Calculated properties

[r2SCAN+rVV10] Cs15O4Te3 (P63/mmc): unit-cell volume = 2053 Å³, number of atoms in the cell = 44, volume per atom = 46.66 Å³